* Cs₄Zn₅BeTe₈ (I222, No. 23): r²SCAN unit cell volume 1241 Å³, number of formula units Z 2, volume per atom 34.48 Å³
* Sc₂YAlN₄ (P4mm, No. 99): r²SCAN unit cell volume 94.00 Å³, number of atoms in the cell 8
* gamma′-tetrairon nitride (Pm3̄m, No. 221): B3LYP unit cell volume 57.40 Å³, number of formula units Z 1
* Pb2HfTiO6 (Amm2): PW91 unit cell volume 279.4 Å³, number of atoms in the cell 20
* TiNi₆Al (Pmm2, No. 25): PET-OMat-S (machine-learned potential) unit cell volume 92.27 Å³, number of atoms in the cell 8
* YRhCuZn (F4̄3m, No. 216): GGA-PBEsol unit cell volume (16 atoms) 260.1 Å³, volume per atom 16.26 Å³
* PtTeO₄ (I4̄, No. 82): r²SCAN unit cell volume 179.1 Å³, number of atoms in the cell 12
* LiTlO₂ (P3m1, No. 156): r²SCAN unit cell volume 51.56 Å³, number of atoms in the cell 4, volume per atom 12.89 Å³